First-principles data

- K₂SrCd₂Te₄ (C2/m, #12), (010) plane strained biaxially by -2.4%: HSE06 distance from tellurium to the furthest atom in its first coordination sphere 2.967 Å, ε_zz (z normal to the (010) plane) 1.097 %